Computed values

Task: estimate the r2SCAN meta-GGA result for AlCaNi3Zn in P2/m.
Answer: 11 component of the elastic stiffness tensor in Voigt notation 189 GPa, 12 component of the elastic stiffness tensor in Voigt notation 89.4 GPa, 13 component of the elastic stiffness tensor in Voigt notation 60.3 GPa, 22 component of the elastic stiffness tensor in Voigt notation 224 GPa, 23 component of the elastic stiffness tensor in Voigt notation 74.2 GPa and 33 component of the elastic stiffness tensor in Voigt notation 168 GPa

Q: What does r2SCAN meta-GGA give for F3O2Pt2 in C2/c?
A: The 46 component of the elastic stiffness tensor in Voigt notation is -10.7 GPa.

Q: What does r²SCAN+rVV10 give for C5H9N3 in P21/c?
A: The 11 component of the elastic stiffness tensor in Voigt notation is 37.2 GPa, the 12 component of the elastic stiffness tensor in Voigt notation is 7.4 GPa, the 13 component of the elastic stiffness tensor in Voigt notation is 7.1 GPa, the 22 component of the elastic stiffness tensor in Voigt notation is 43.6 GPa, the 23 component of the elastic stiffness tensor in Voigt notation is 7.4 GPa and the 33 component of the elastic stiffness tensor in Voigt notation is 21.4 GPa.

Task: estimate the r²SCAN+rVV10 result for KRbS2SeSn in P-1.
Answer: 24 component of the elastic stiffness tensor in Voigt notation 6.2 GPa, 25 component of the elastic stiffness tensor in Voigt notation 0.7 GPa, 26 component of the elastic stiffness tensor in Voigt notation 1.0 GPa, 34 component of the elastic stiffness tensor in Voigt notation -1.1 GPa, 35 component of the elastic stiffness tensor in Voigt notation 1.1 GPa and 36 component of the elastic stiffness tensor in Voigt notation 0.7 GPa

Q: What does r2SCAN meta-GGA give for VPtB in Cmcm?
A: The 44 component of the elastic stiffness tensor in Voigt notation is 149 GPa, the 55 component of the elastic stiffness tensor in Voigt notation is 196 GPa and the 66 component of the elastic stiffness tensor in Voigt notation is 163 GPa.

Q: What does r2SCAN meta-GGA give for SbTa2Ti in Ama2?
A: The 44 component of the elastic stiffness tensor in Voigt notation is 91.9 GPa, the 55 component of the elastic stiffness tensor in Voigt notation is 25.8 GPa and the 66 component of the elastic stiffness tensor in Voigt notation is 34.1 GPa.

Task: estimate the r2SCAN meta-GGA result for BaBi6O20P4 in P-1.
Answer: 24 component of the elastic stiffness tensor in Voigt notation -3.1 GPa, 25 component of the elastic stiffness tensor in Voigt notation 2.3 GPa, 26 component of the elastic stiffness tensor in Voigt notation -3.0 GPa, 34 component of the elastic stiffness tensor in Voigt notation -2.1 GPa, 35 component of the elastic stiffness tensor in Voigt notation -4.2 GPa and 36 component of the elastic stiffness tensor in Voigt notation 7.6 GPa

Task: estimate the r2SCAN meta-GGA result for Al5CuLaPt in Imm2.
Answer: 44 component of the elastic stiffness tensor in Voigt notation 51.1 GPa, 55 component of the elastic stiffness tensor in Voigt notation 64.1 GPa and 66 component of the elastic stiffness tensor in Voigt notation 76.3 GPa

Task: estimate the r2SCAN meta-GGA result for Ag5Mg2 in C2/c.
Answer: 46 component of the elastic stiffness tensor in Voigt notation -8.2 GPa

Q: What does r2SCAN meta-GGA give for CoCuHfS4 in Imma?
A: The 11 component of the elastic stiffness tensor in Voigt notation is 177 GPa, the 12 component of the elastic stiffness tensor in Voigt notation is 56.1 GPa, the 13 component of the elastic stiffness tensor in Voigt notation is 71.9 GPa, the 22 component of the elastic stiffness tensor in Voigt notation is 173 GPa, the 23 component of the elastic stiffness tensor in Voigt notation is 79.4 GPa and the 33 component of the elastic stiffness tensor in Voigt notation is 142 GPa.

Task: estimate the r2SCAN meta-GGA result for BaO6TiU in P21/c.
Answer: 44 component of the elastic stiffness tensor in Voigt notation 40.5 GPa, 55 component of the elastic stiffness tensor in Voigt notation 28.1 GPa, 66 component of the elastic stiffness tensor in Voigt notation 37.6 GPa, 15 component of the elastic stiffness tensor in Voigt notation -9.5 GPa, 25 component of the elastic stiffness tensor in Voigt notation -15.3 GPa and 35 component of the elastic stiffness tensor in Voigt notation -27.4 GPa

Q: What does r²SCAN+U give for Cr3O8Zn2 in P63mc?
A: The 11 component of the elastic stiffness tensor in Voigt notation is 334 GPa, the 12 component of the elastic stiffness tensor in Voigt notation is 133 GPa, the 13 component of the elastic stiffness tensor in Voigt notation is 103 GPa, the 33 component of the elastic stiffness tensor in Voigt notation is 213 GPa and the 44 component of the elastic stiffness tensor in Voigt notation is 36.5 GPa.

Task: estimate the r²SCAN+U result for CrMoO7V in P-1.
Answer: 11 component of the elastic stiffness tensor in Voigt notation 150 GPa, 12 component of the elastic stiffness tensor in Voigt notation 39.7 GPa, 13 component of the elastic stiffness tensor in Voigt notation 90.8 GPa, 22 component of the elastic stiffness tensor in Voigt notation 150 GPa, 23 component of the elastic stiffness tensor in Voigt notation 47.1 GPa and 33 component of the elastic stiffness tensor in Voigt notation 184 GPa

Q: What does r2SCAN meta-GGA give for BiCaO6SrY in P-1?
A: The 11 component of the elastic stiffness tensor in Voigt notation is 211 GPa, the 12 component of the elastic stiffness tensor in Voigt notation is 103 GPa, the 13 component of the elastic stiffness tensor in Voigt notation is 77.2 GPa, the 22 component of the elastic stiffness tensor in Voigt notation is 237 GPa, the 23 component of the elastic stiffness tensor in Voigt notation is 77.5 GPa and the 33 component of the elastic stiffness tensor in Voigt notation is 227 GPa.

Task: estimate the r2SCAN meta-GGA result for ferroelectric RbH2PO4 in Fdd2.
Answer: 11 component of the elastic stiffness tensor in Voigt notation 37.7 GPa, 12 component of the elastic stiffness tensor in Voigt notation 28.8 GPa, 13 component of the elastic stiffness tensor in Voigt notation 14.5 GPa, 22 component of the elastic stiffness tensor in Voigt notation 36.3 GPa, 23 component of the elastic stiffness tensor in Voigt notation 14.6 GPa and 33 component of the elastic stiffness tensor in Voigt notation 54.2 GPa

Q: What does r2SCAN meta-GGA give for MgPd14Bi in P4/mmm?
A: The 11 component of the elastic stiffness tensor in Voigt notation is 236 GPa, the 12 component of the elastic stiffness tensor in Voigt notation is 104 GPa, the 13 component of the elastic stiffness tensor in Voigt notation is 153 GPa, the 33 component of the elastic stiffness tensor in Voigt notation is 186 GPa, the 44 component of the elastic stiffness tensor in Voigt notation is 68.4 GPa and the 66 component of the elastic stiffness tensor in Voigt notation is 21.4 GPa.

Q: What does r²SCAN+rVV10 give for CLa4SSe2 in P2/m?
A: The 46 component of the elastic stiffness tensor in Voigt notation is 23.2 GPa.

Q: What does r2SCAN meta-GGA give for CsRb3Cd2Pb2 in Pm?
A: The 44 component of the elastic stiffness tensor in Voigt notation is 9.8 GPa, the 55 component of the elastic stiffness tensor in Voigt notation is 7.9 GPa, the 66 component of the elastic stiffness tensor in Voigt notation is 6.1 GPa, the 15 component of the elastic stiffness tensor in Voigt notation is -2.6 GPa, the 25 component of the elastic stiffness tensor in Voigt notation is 2.9 GPa and the 35 component of the elastic stiffness tensor in Voigt notation is 1.2 GPa.

Q: What does r2SCAN meta-GGA give for Cu5Zn7Zr in Imm2?
A: The 44 component of the elastic stiffness tensor in Voigt notation is 31.5 GPa, the 55 component of the elastic stiffness tensor in Voigt notation is 42.2 GPa and the 66 component of the elastic stiffness tensor in Voigt notation is 48.3 GPa.

Q: What does r²SCAN+rVV10 and HSE06 give for Mg4MnSe5 in Cm?
A: The 44 component of the elastic stiffness tensor in Voigt notation is 21.6 GPa, the 55 component of the elastic stiffness tensor in Voigt notation is 17.6 GPa, the 66 component of the elastic stiffness tensor in Voigt notation is 12.0 GPa, the 15 component of the elastic stiffness tensor in Voigt notation is 2.6 GPa, the 25 component of the elastic stiffness tensor in Voigt notation is 5.8 GPa and the 35 component of the elastic stiffness tensor in Voigt notation is -8.5 GPa.

Q: What does r²SCAN+U+rVV10 give for CoSeO4·5H2O in P-1?
A: The 44 component of the elastic stiffness tensor in Voigt notation is 14.9 GPa, the 55 component of the elastic stiffness tensor in Voigt notation is 19.8 GPa, the 66 component of the elastic stiffness tensor in Voigt notation is 20.6 GPa, the 14 component of the elastic stiffness tensor in Voigt notation is -0.4 GPa, the 15 component of the elastic stiffness tensor in Voigt notation is -1.4 GPa and the 16 component of the elastic stiffness tensor in Voigt notation is 1.2 GPa.

Q: What does r2SCAN meta-GGA give for Ca4In2O in I41/amd?
A: The 11 component of the elastic stiffness tensor in Voigt notation is 91.9 GPa, the 12 component of the elastic stiffness tensor in Voigt notation is 22.8 GPa, the 13 component of the elastic stiffness tensor in Voigt notation is 31.4 GPa, the 33 component of the elastic stiffness tensor in Voigt notation is 83.4 GPa, the 44 component of the elastic stiffness tensor in Voigt notation is 45.9 GPa and the 66 component of the elastic stiffness tensor in Voigt notation is 43.0 GPa.

Q: What does r2SCAN meta-GGA give for NbRh2Ir in P4/mmm?
A: The 11 component of the elastic stiffness tensor in Voigt notation is 474 GPa, the 12 component of the elastic stiffness tensor in Voigt notation is 218 GPa, the 13 component of the elastic stiffness tensor in Voigt notation is 199 GPa, the 33 component of the elastic stiffness tensor in Voigt notation is 477 GPa, the 44 component of the elastic stiffness tensor in Voigt notation is 214 GPa and the 66 component of the elastic stiffness tensor in Voigt notation is 219 GPa.

Q: What does r2SCAN meta-GGA give for Ni4P4Ti3 in Pm?
A: The 46 component of the elastic stiffness tensor in Voigt notation is 0.3 GPa.

Q: What does r²SCAN+U give for AlBi2FeO6 in R3?
A: The 11 component of the elastic stiffness tensor in Voigt notation is 260 GPa, the 12 component of the elastic stiffness tensor in Voigt notation is 120 GPa, the 13 component of the elastic stiffness tensor in Voigt notation is 43.0 GPa, the 33 component of the elastic stiffness tensor in Voigt notation is 187 GPa, the 44 component of the elastic stiffness tensor in Voigt notation is 41.1 GPa and the 14 component of the elastic stiffness tensor in Voigt notation is 29.2 GPa.

Task: estimate the r²SCAN+rVV10 result for InAlF6 in C2/m.
Answer: 44 component of the elastic stiffness tensor in Voigt notation 13.3 GPa, 55 component of the elastic stiffness tensor in Voigt notation 124 GPa, 66 component of the elastic stiffness tensor in Voigt notation 13.9 GPa, 15 component of the elastic stiffness tensor in Voigt notation -26.5 GPa, 25 component of the elastic stiffness tensor in Voigt notation 16.6 GPa and 35 component of the elastic stiffness tensor in Voigt notation 6.6 GPa

Q: What does r2SCAN meta-GGA give for Ag2In2La3 in C2/m?
A: The 46 component of the elastic stiffness tensor in Voigt notation is 1.8 GPa.

Q: What does r2SCAN meta-GGA give for TiRhPt in P63/mmc?
A: The 11 component of the elastic stiffness tensor in Voigt notation is 356 GPa, the 12 component of the elastic stiffness tensor in Voigt notation is 215 GPa, the 13 component of the elastic stiffness tensor in Voigt notation is 146 GPa, the 33 component of the elastic stiffness tensor in Voigt notation is 387 GPa and the 44 component of the elastic stiffness tensor in Voigt notation is 34.1 GPa.

Q: What does r2SCAN meta-GGA give for Ag3Sc2 in I4/mmm?
A: The 11 component of the elastic stiffness tensor in Voigt notation is 116 GPa, the 12 component of the elastic stiffness tensor in Voigt notation is 91.4 GPa, the 13 component of the elastic stiffness tensor in Voigt notation is 75.5 GPa, the 33 component of the elastic stiffness tensor in Voigt notation is 127 GPa, the 44 component of the elastic stiffness tensor in Voigt notation is 46.2 GPa and the 66 component of the elastic stiffness tensor in Voigt notation is 69.9 GPa.

Task: estimate the r²SCAN+rVV10 result for Ba2Sr3CaS6 in C2/m.
Answer: 46 component of the elastic stiffness tensor in Voigt notation 12.0 GPa

Q: What does r2SCAN meta-GGA give for Ti6PdGe2 in P-62m?
A: The 11 component of the elastic stiffness tensor in Voigt notation is 235 GPa, the 12 component of the elastic stiffness tensor in Voigt notation is 96.1 GPa, the 13 component of the elastic stiffness tensor in Voigt notation is 101 GPa, the 33 component of the elastic stiffness tensor in Voigt notation is 163 GPa and the 44 component of the elastic stiffness tensor in Voigt notation is 85.1 GPa.

Task: estimate the r2SCAN meta-GGA result for beta-iron tetraphosphide in C2/c.
Answer: 44 component of the elastic stiffness tensor in Voigt notation 93.6 GPa, 55 component of the elastic stiffness tensor in Voigt notation 111 GPa, 66 component of the elastic stiffness tensor in Voigt notation 175 GPa, 15 component of the elastic stiffness tensor in Voigt notation -9.3 GPa, 25 component of the elastic stiffness tensor in Voigt notation 19.3 GPa and 35 component of the elastic stiffness tensor in Voigt notation -11.4 GPa